With r2SCAN+rVV10, we obtain for C5H4MgN2O5 in P21 a 11 component of the elastic stiffness tensor in Voigt notation of 111 GPa, a 12 component of the elastic stiffness tensor in Voigt notation of 32.2 GPa, a 13 component of the elastic stiffness tensor in Voigt notation of 23.1 GPa, a 22 component of the elastic stiffness tensor in Voigt notation of 48.7 GPa, a 23 component of the elastic stiffness tensor in Voigt notation of 33.4 GPa and a 33 component of the elastic stiffness tensor in Voigt notation of 39.8 GPa.
With r2SCAN+rVV10 and r2SCAN, we obtain for BaAg2GeTeS3 in P1 a strongest infrared line wavenumber of 386 cm^-1, an intensity of the strongest IR band of 355 km/mol, an infrared intensity sum of 1916 km/mol and a maximum polar LO phonon wavenumber of 404 cm^-1.